La3Sc2S7 [Cm] by r²SCAN => Sc–S nearest-neighbor distance 2.53 angstrom, La–S nearest-neighbor distance 2.82 angstrom
AuAsO4 [C2/c] by r²SCAN => electron–LO-phonon coupling constant αe 2.15, Eb (electron polaron) 152 meV, hole polaron coupling constant (Froehlich alpha) 2.15, hole polaron binding energy 151 meV
PuRhGa intermetallic [P6̄2m, no. 189] by mBEEF (remark: not the ground state) => electronic density of states near the Fermi level (within about 0.2 eV) 2.320 states/eV per atom, near-EF spin polarization 74.43 %, maximum local spin moment 5.284 μB
potassium sodium rhodium hydride K₂NaRhH₆ [P3̄m1, no. 164], barium at the potassium position (Ba_K), 1 out of 12 by r²SCAN => cell parameter a 5.799 angstrom, c-axis lattice parameter 5.627 angstrom, avg. dopant–NN distance (9 neighbors) 2.792 angstrom, volume change per atom -0.707 %
yttrium cobalt iron germanide YCoFeGe₂ [I4̄m2, no. 119] by MACE-MPA-0 (machine-learned potential) => lowest q = 0 optical phonon frequency ν_opt (minus sign if imaginary) 91.89 cm^-1
Y₂NiPt₃Al₄ intermetallic [P4̄m2, no. 115] by r²SCAN => E_form -1.07 eV per atom
lanthanum manganese niobium nitride La₂MnNbN₅ [Cmc2₁, no. 36] by r²SCAN => highest spin moment in any atom-centred sphere 2.03 μB, splitting between spin-up and spin-down bands averaged over the top 1 eV of filled states 0.006 eV, splitting between spin-up and spin-down bands averaged over the bottom 1 eV of empty states 0.018 eV, energy difference E_non-AM − EAM between the most stable non-altermagnetic and altermagnetic orders 0.6 meV per magnetic atom
LaScAs₂O₈ [P3̄m1, no. 164] by r²SCAN (remark: has imaginary modes; without LO-TO splitting) => highest optical phonon frequency at Γ 956 cm^-1
C₈H₄ClF₃N₄ [P2₁2₁2₁, no. 19] by r2SCAN+rVV10 => C–H nearest-neighbor distance 1.07 angstrom, C–N nearest-neighbor distance 1.31 angstrom, C–F nearest-neighbor distance 1.34 angstrom, dNN(N–N) 1.36 angstrom, dNN(C–C) 1.37 angstrom, C–Cl nearest-neighbor distance 1.73 angstrom
calcium lutetium tin oxide CaLu₂SnO₆ [R3, no. 146] by SevenNet-0 (machine-learned potential) => GH 60.47 GPa, E_VRH 158.0 GPa, elastic modulus C11 235.3 GPa, elastic modulus C12 117.0 GPa, elastic modulus C13 88.32 GPa, elastic modulus C33 183.3 GPa
cadmium magnesium oxide CdMg₃O₄ [R3m, no. 160] by PET-OMat-S (machine-learned potential) => lowest q = 0 optical phonon frequency ν_opt (minus sign if imaginary) 63.24 cm^-1
copper gold germanide Cu₁₅Au₄Ge [P4/mmm, no. 123] by r²SCAN => DOS at the Fermi level (SOC included) 0.32 per eV per atom